{"compound": "Th2SiC", "space_group": "R-3m", "method": "r2SCAN", "mean atomic volume [A^3/atom]": 23.2}
{"compound": "BaIrB2", "space_group": "Amm2", "system": "(0 1 1)-oriented surface", "method": "r2SCAN", "E_surf [J m-2]": 0.80}
{"compound": "GaAlP2", "space_group": "P-4m2", "method": "PBEsol", "arithmetic mean of the Voigt and Reuss shear moduli [GPa]": 49.16, "aggregate Young's modulus Y (VRH) [GPa]": 124.0, "elastic stiffness c11 [GPa]": 161.2, "elastic stiffness c12 [GPa]": 33.92, "elastic stiffness c13 [GPa]": 63.71}
{"compound": "NaCu2S2", "space_group": "Pnnm", "method": "rev-vdW-DF2", "lowest zone-center optical phonon frequency [cm^-1]": 48, "highest zone-centre vibrational wavenumber excluding the longitudinal-optical (LO) shift [cm^-1]": 348}
{"compound": "KNaBe2Sb2", "space_group": "P-6m2", "system": "temperature: 300, grain: 50", "method": "Boltzmann equation in PET-MAD, on a structure that the potential relaxed and DFT didn't", "average κL at 300 K (MLIP, BTE) [W/m-K]": 8.08, "lattice thermal conductivity (LTC) along the highest-LTC direction, MLFF-based BTE, 300 K [W/m-K]": 11.30, "smallest eigenvalue of κ_lat (ML potential, phonon BTE, T = 300 K) [W/m-K]": 1.63, "ratio of maximum to minimum directional lattice thermal conductivity at 300 K from the Boltzmann transport equation with a machine learning interatomic potential": 6.95, "direction-averaged LTC in the isotopically pure limit at 300 K (MLP-based phonon BTE) [W/m-K]": 8.18, "average phonon linewidth-to-frequency ratio at 300 K from the Boltzmann transport equation with a machine-learned interatomic potential [%]": 1.3}
{"compound": "Rb2MgHfS4", "space_group": "C2", "method": "r2SCAN+rVV10", "density [g/cm3]": 3.40, "energy relative to competing phases [meV atom⁻¹]": 111, "cohesive energy [eV per atom]": 4.42}
{"compound": "ScZrPt2", "space_group": "Fm-3m", "system": "compare: mixture", "method": "RPBE against the same mixture", "energy above the competing-phase mixture (RPBE) [meV atom⁻¹]": 94}
{"compound": "vacancy-ordered double perovskite Cs2PdBr6", "space_group": "Fm-3m", "method": "HSE06+D3", "theoretical smallest direct band-gap energy Eg,dir [eV]": 1.59, "density [g/cm3]": 4.89}
{"compound": "NaPb2IO6", "space_group": "P21/c", "method": "G0W0 with spin-orbit coupling", "theoretical band gap [eV]": 4.66}
{"compound": "B2 AuMg", "method": "PET-OMAD-S (machine-learned potential)", "B0 [GPa]": 86}
{"compound": "chalcopyrite LiGaTe2", "method": "LDA", "E_f [eV per atom]": -0.59}
{"compound": "Hf3WAl2C2", "space_group": "P3m1", "method": "PET-MAD-S 1.6 (machine-learned potential)", "lowest optical-branch frequency at the BZ center (negative for an imaginary mode) [cm^-1]": 58.41}